Calculations on Nb₂SrBa₃O₉ (space group P6₃/mmc) with r²SCAN yield an effective mass of electrons of 1.90 mₑ. Calculations on C17H15ClO (space group P-1) with r²SCAN+rVV10 yield an effective mass of electrons of 5.90 mₑ. Calculations on Al₂InP₂Sb (space group Cm) with mBEEF (remark: doubtful) yield an effective mass of electrons of 0.38 mₑ. With GGA-PBEsol, we obtain for Ga5P2As2Sb (space group I-4m2) an effective mass of electrons of 0.05 mₑ. With r²SCAN+rVV10, we obtain for SbS₂ (space group P2₁) an effective mass of electrons of 0.45 mₑ. Calculations on MgBaSe₂ (space group P6₃/mmc) with SCAN yield an effective mass of electrons of 0.65 mₑ. With BEEF-vdW, we obtain for Al₃In₃P₅As (space group P3m1) an effective mass of electrons of 0.14 mₑ. With r²SCAN+rVV10, we obtain for PaCs₂IBr₅ (space group I4mm) an effective mass of electrons of 21.00 mₑ.